Calculated properties

crystal; symmetry; system; functional; unrelaxed defect formation energy [eV]; ΔM_tot [μB]
Zr5Te4; No. 87; V(Zr)×, 8h site at (0.31, 0.37, 0), Zr-rich conditions; DFT-r2SCAN; 1.76; 0.0